Computed values

CoNiB (space group Ima2) was studied in GGA-PBEsol, where its cell volume equals 100.6 Å³ and its number of formula units Z equals 4.

La2Cu4GeP3 (space group P-4m2) was studied in r²SCAN, where its unit cell volume (Z = 1) equals 170.0 Å³ and its volume per atom equals 17.00 Å³.

Within r²SCAN, hexagonal BaRh$_{3}$Pb$_{2}$ (space group P6/mmm, hexagonal) is found to have a unit cell volume (Z = 1) of 133.6 Å³.

Within GGA-PBEsol, tetragonal Pb$_{2}$ZnH$_{6}$ (space group I4/mmm, tetragonal) is found to have a unit-cell volume of 202.5 Å³, a number of atoms in the cell of 18 and a volume per atom of 11.25 Å³.

monoclinic ordered Hf$_{0.5}$Ti$_{0.5}$O$_{2}$ (space group P2/c, monoclinic) was studied in MACE-MPA-0 (machine-learned potential), where its unit cell volume (12 atoms) equals 155.9 Å³ and its volume per atom equals 12.99 Å³.

Within GGA-PBEsol, rhombohedral Pb$_{2}$MgSnTe$_{4}$ (space group R3m, rhombohedral) is found to have a unit cell volume (hexagonal axes) of 743.6 Å³ and a number of atoms in the cell of 24.

trigonal WPt$_{3}$SSe$_{7}$ (space group P3m1, trigonal) was studied in DFT-LDA, where its unit-cell volume equals 238.0 Å³, its number of formula units Z equals 1 and its volume per atom equals 19.84 Å³.

Within GGA-PBE, anatase-type ZrO2 (space group I41/amd) is found to have a cell volume (12 atoms) of 174.7 Å³ and a volume per atom of 14.56 Å³.

cubic V$_{3}$Ag (space group Pm$\bar{3}$n, cubic) was studied in r²SCAN (remark: doubtful), where its volume of the conventional unit cell (Z = 2) equals 114.2 Å³.

Within SCAN+rVV10, orthorhombic PtSb$_{2}$ (platinum diantimonide) (space group Pnnm, orthorhombic) is found to have a conventional cell volume of 138.5 Å³ and a number of atoms in the cell of 6.

CoPtNi2Al4 (space group P4mm) was studied in GGA-PBEsol, where its unit cell volume equals 98.18 Å³ and its number of atoms in the cell equals 8.

tetragonal RuCo$_{2}$Al$_{3}$ (space group P4/mmm, tetragonal) was studied in PET-OMAD-S (machine-learned potential), where its unit-cell volume (Z = 1) equals 71.67 Å³.